Simulation summary

## Cs12O3Te2 [P21/m]
r²SCAN+rVV10 results
cell volume V (34 atoms): 1674 Å³

## CuAlC2O6 [R-3]
PBEsol results
cell volume V (hexagonal axes): 269.9 Å³
number of atoms in the cell: 30

## CaAu2Si2 [I4/mmm]
HSE06 results
cell volume V: 188.9 Å³
number of formula units Z: 2

## ferrous chromate (FeCrO4) [Cmmm]
r²SCAN+U results
cell volume V (12 atoms): 117.5 Å³
volume per atom: 9.790 Å³

## In3GaB2Sb6 [P3m1]
PBEsol results
cell volume V (12 atoms): 332.0 Å³
volume per atom: 27.67 Å³

## Cu2SiSe4 [I-42m]
r²SCAN results
cell volume V (Z = 2): 308.8 Å³
volume per atom: 22.06 Å³

## (NH4)2HAsO4 [P21/c]
r²SCAN+rVV10 results
cell volume V (Z = 4): 558.7 Å³

## Cd(NH3)2F2 [C2/m]
r²SCAN+D4 results
cell volume V (22 atoms): 194.0 Å³

## NbAgGa2 [P4/mmm]
r²SCAN results
cell volume V: 64.66 Å³
number of atoms in the cell: 4
volume per atom: 16.16 Å³

## zircon-type BTaO4
LDA results
cell volume V: 207.9 Å³
number of atoms in the cell: 24

## Sn2Ge3C [Imm2]
r²SCAN results
cell volume V: 265.8 Å³
number of atoms in the cell: 12

## Ta2NbIr [Ama2]
r²SCAN+D3(BJ)-ATM results
cell volume V: 270.4 Å³
number of formula units Z: 4
volume per atom: 16.90 Å³

## double perovskite La2MnTiO6
r²SCAN results
cell volume V: 253.8 Å³
number of atoms in the cell: 20

## Zn6Te5S [Cm]
r²SCAN+D3(BJ) results
cell volume V: 642.9 Å³
number of formula units Z: 2
volume per atom: 26.79 Å³

## GaAlP2 [P-4m2]
CHGNet 0.3.0 (machine-learned potential) results
cell volume V (4 atoms): 83.61 Å³
volume per atom: 20.90 Å³

## B33 HfPt [Cmcm]
AM05 results
cell volume V (Z = 4): 145.4 Å³
volume per atom: 18.18 Å³